First-principles data

[DFT (r2SCAN)] tetragonal Y₅Au₂Sn (I4/mcm): width of hyperbolic range = 0.00 eV, mean interband ε2 from 800 to 2500 nm = 33
[DFT (r2SCAN)] TmNiAl2 (Cmcm): width of hyperbolic range = 0.00 eV, mean interband ε2 from 800 to 2500 nm = 27
[DFT (r2SCAN)] Ba2Au4In3Ga (P-4m2): width of hyperbolic range = 0.00 eV, mean interband ε2 from 800 to 2500 nm = 36
[DFT (r2SCAN)] tetragonal Y₅Cu₂Te (I4/mcm): width of hyperbolic range = 0.00 eV, mean interband ε2 from 800 to 2500 nm = 37
[DFT (r2SCAN)] monoclinic Ca₈Pt₂Ga (C2/m): width of hyperbolic range = 0.00 eV, mean interband ε2 from 800 to 2500 nm = 32
[r2SCAN+rVV10] tetragonal La₄PTe₃ (I4/mmm): width of hyperbolic range = 0.00 eV, mean interband ε2 from 800 to 2500 nm = 5.2
[DFT (r2SCAN)] orthorhombic Nb₅Rh₆Cu (Immm): width of hyperbolic range = 0.00 eV, mean interband ε2 from 800 to 2500 nm = 64
[DFT (r2SCAN)] hexagonal ScZnAl (P6₃/mmc): width of hyperbolic range = 0.00 eV, mean interband ε2 from 800 to 2500 nm = 21
[DFT (r2SCAN)] HfCuGa (P-6m2): width of hyperbolic range = 0.01 eV, mean interband ε2 from 800 to 2500 nm = 30
[DFT (r2SCAN)] CaIrZn (Imma): width of hyperbolic range = 0.00 eV, mean interband ε2 from 800 to 2500 nm = 38
[DFT (r2SCAN)] BaMg4Pd (Pmma): width of hyperbolic range = 0.00 eV, mean interband ε2 from 800 to 2500 nm = 39
[DFT (r2SCAN)] tetragonal CaSc₄Au₅ (P4/mmm): width of hyperbolic range = 0.00 eV, mean interband ε2 from 800 to 2500 nm = 24
[DFT (r2SCAN)] rhombohedral Ba₃YAl₈ (R3m): width of hyperbolic range = 0.00 eV, mean interband ε2 from 800 to 2500 nm = 43
[DFT (r2SCAN)] orthorhombic Ba₃Cu₉Zn₂ (Immm): width of hyperbolic range = 0.00 eV, mean interband ε2 from 800 to 2500 nm = 39
[DFT (r2SCAN)] tetragonal Y₂Rh₅AgGe₂ (P4/mbm): width of hyperbolic range = 0.00 eV, mean interband ε2 from 800 to 2500 nm = 32
[DFT (r2SCAN)] tetragonal SrCa₂MgNi (P4/mmm): width of hyperbolic range = 0.00 eV, mean interband ε2 from 800 to 2500 nm = 26
[DFT (r2SCAN)] orthorhombic Y₂Au₃Si (Pmm2): width of hyperbolic range = 0.00 eV, mean interband ε2 from 800 to 2500 nm = 25
[DFT (r2SCAN)] LaRh2Zn2 (I4/mmm): width of hyperbolic range = 0.00 eV, mean interband ε2 from 800 to 2500 nm = 25
[DFT (r2SCAN)] tetragonal Ti₂Pd₉Cu (P4/mmm): width of hyperbolic range = 0.00 eV, mean interband ε2 from 800 to 2500 nm = 36
[DFT (r2SCAN)] tetragonal Nb₅W₄Al (P4/mmm): width of hyperbolic range = 0.00 eV, mean interband ε2 from 800 to 2500 nm = 61
[DFT (r2SCAN)] orthorhombic Hf₂Cu₅Zn₅ (Pmmm): width of hyperbolic range = 0.00 eV, mean interband ε2 from 800 to 2500 nm = 50
[DFT (r2SCAN)] trigonal Y₂IrPd₃In₂ (P3m1): width of hyperbolic range = 0.00 eV, mean interband ε2 from 800 to 2500 nm = 39
[DFT (r2SCAN)] monoclinic Ni₈SiAs₂ (C2/m): width of hyperbolic range = 0.00 eV, mean interband ε2 from 800 to 2500 nm = 42
[DFT (r2SCAN)] orthorhombic Sc₆Ag₅Au (Cmmm): width of hyperbolic range = 0.00 eV, mean interband ε2 from 800 to 2500 nm = 16
[DFT (r2SCAN)] Co3Ir (P-6m2): width of hyperbolic range = 0.00 eV, mean interband ε2 from 800 to 2500 nm = 40
[DFT (r2SCAN)] tetragonal Sr₂Pd₄Zn₃Ge (P4̄m2): width of hyperbolic range = 0.00 eV, mean interband ε2 from 800 to 2500 nm = 40
[r2SCAN+rVV10] tetragonal Ag₃Te₂ (P4mm): width of hyperbolic range = 0.00 eV, mean interband ε2 from 800 to 2500 nm = 10
[DFT (r2SCAN)] TiNbPdZn (P4mm): width of hyperbolic range = 0.00 eV, mean interband ε2 from 800 to 2500 nm = 50
[DFT (r2SCAN)] orthorhombic RhCu₂Zn₃ (Cmmm): width of hyperbolic range = 0.00 eV, mean interband ε2 from 800 to 2500 nm = 39
[r2SCAN+rVV10] Ba2AgGa (R3m): width of hyperbolic range = 0.00 eV, mean interband ε2 from 800 to 2500 nm = 30
[DFT (r2SCAN)] dhcp Al (P63/mmc): width of hyperbolic range = 0.00 eV, mean interband ε2 from 800 to 2500 nm = 98
[DFT (r2SCAN)] hexagonal LaCu₆Ga₄ (P6̄m2): width of hyperbolic range = 0.00 eV, mean interband ε2 from 800 to 2500 nm = 48